DFT results

Q: What does Boltzmann equation in r2SCAN+U give for HfO3V (Pnma) (remark: without scattering by spins)?
A: The r2SCAN+U Boltzmann-transport phonon thermal conductivity anisotropy factor (highest/lowest direction) at T = 300 K is 2.67, the smallest principal value of the lattice thermal conductivity tensor at 300 K from the Boltzmann transport equation with r²SCAN+U is 2.74 W m-1 K-1 and the average κ_lat (r2SCAN+U, 300 K) is 5.30 W m-1 K-1.

Task: estimate the r2SCAN+U result for K4NiO4 (P42/nmc).
Answer: average electron effective mass 16.00 m0